Calculated properties

With r2SCAN+rVV10, we obtain for orthorhombic Bi3SnBa2 (space group #62) a minimum tin–bismuth bond distance d_min of 3.00 Å, a minimum Bi–Bi interatomic distance of 3.18 Å and a minimum barium–bismuth bond distance d_min of 3.58 Å.
With r²SCAN, we obtain for monoclinic SnAu4Ag (space group #12) a minimum silver–gold bond distance d_min of 2.91 Å and a minimum gold–tin bond distance d_min of 2.96 Å.
Calculations on Ag2CoF5 (space group Pbam) with r2SCAN+U+rVV10 yield a minimum cobalt–fluorine bond distance d_min of 1.99 Å and a minimum silver–fluorine bond distance d_min of 2.29 Å.
With r²SCAN, we obtain for monoclinic Hf5ScN5 (space group #12) a minimum hafnium–nitrogen bond distance d_min of 2.20 Å and a minimum scandium–nitrogen bond distance d_min of 2.24 Å.